DFT results

## TiAgIn2 (space group No. 123)
r2SCAN results
shear modulus: 39.2 GPa
Young modulus: 103 GPa
Poisson's ratio σ: 0.31
calculated density: 8.27 g/cm³
B: 91.0 GPa
universal elastic anisotropy (AU): 0.56

## YScPd2Ga2 (space group P-3m1)
r2SCAN results
shear modulus: 38.8 GPa
Young modulus: 103 GPa
Poisson's ratio σ: 0.33
calculated density: 7.22 g/cm³
B: 94.2 GPa
universal elastic anisotropy (AU): 0.55

## CuZnTi(PO4)3 (space group No. 161)
r2SCAN results
shear modulus: 57.5 GPa
Young modulus: 152 GPa
Poisson's ratio σ: 0.32
calculated density: 3.60 g/cm³
B: 144 GPa
universal elastic anisotropy (AU): 0.25

## BaMg2Ag3 (space group No. 63)
r2SCAN results
shear modulus: 15.1 GPa
Young modulus: 40.1 GPa
Poisson's ratio σ: 0.33
calculated density: 5.62 g/cm³
B: 39.3 GPa
universal elastic anisotropy (AU): 0.24

## BeNi4Al6SiO16 (space group No. 122)
r2SCAN results
shear modulus: 121 GPa
Young modulus: 308 GPa

## Zn3V2O8 (space group No. 15)
r2SCAN results
shear modulus: 32.2 GPa
Young modulus: 86.6 GPa
Poisson's ratio σ: 0.34
calculated density: 4.45 g/cm³
B: 83.9 GPa
universal elastic anisotropy (AU): 1.5
experiment: Zn3V2O8 (Cmce): density = 5000 kg/m³; Zn3V2O8 (kagome staircase): bulk modulus = 120 GPa (powder, 298 K, XRD compression)

## Ba2Au3ZnGe4 (space group No. 115)
r2SCAN results
shear modulus: 30.8 GPa
Young modulus: 80.8 GPa
Poisson's ratio σ: 0.31
calculated density: 9.02 g/cm³
B: 71.9 GPa
universal elastic anisotropy (AU): 0.22

## Fe5Si (space group No. 164)
r2SCAN results
shear modulus: 49 GPa
Young modulus: 135 GPa